Within r2SCAN+rVV10, RbLa2Cl6 (No. 15) is found to have a size of the La NMR quadrupolar coupling C_Q of 31.1 MHz and a highest nuclear quadrupole resonance frequency of lanthanum of 6.53 MHz.